DFT results

O12ScSm2V3 in I4_1/amd, tetragonal by r2SCAN => conventional cell volume (Z = 4) 960.5 Å³
AlInTi2 in P4/mmm, tetragonal by HSE06 => unit cell volume 69.62 Å³, number of atoms in the cell 4
GeIn2O5Zn in P3m1, trigonal by LDA => unit cell volume 108.8 Å³, number of formula units Z 1
KNaLiNiO2 in I-4m2 by PBEsol => conventional cell volume 174.9 Å³, number of formula units Z 2, volume per atom 14.57 Å³